compound, space group, case, method, result
sulvanite-type copper vanadium telluride, -, -, "AMSET without the carriers' screening of phonons (r²SCAN's bands fitted to HSE06's, with spin-orbit coupling)", "AMSET electron drift mobility at T = 600 K 34 cm²/Vs; peak n-type thermoelectric power factor S²σ at 600 K from AMSET 55.4 μW/(cm K²); n-type Seebeck coefficient S (10¹⁹ cm⁻³, 600 K, AMSET) -531 uV/K; maximum n-type thermoelectric figure of merit at 600 K for an assumed κ_L 1.60; AMSET electron mobility along the second-best axis at 600 K 34 cm²/Vs; intrinsic electron–polar-phonon scattering rate at 600 K 35.1 per ps"
Tl2SiTe2Se, "P21/c, No. 14", "temperature: 600, bands: hse06, carriers: electrons, doping: 19", "AMSET without the carriers' screening of phonons (r²SCAN's bands fitted to HSE06's, with spin-orbit coupling)", "AMSET electron drift mobility at T = 600 K 13 cm²/Vs; AMSET electron mobility along the second-best axis at 600 K 8 cm²/Vs; fraction of electron scattering due to polar phonons in the pure crystal at 600 K 95 %; intrinsic electron–polar-phonon scattering rate at 600 K 210.1 per ps; μ_n from AMSET at 600 K and 10¹⁹ electrons/cm³ 12 cm²/Vs; σ (AMSET, n_e = 10¹⁹ cm⁻³, T = 600 K) 20 S/cm"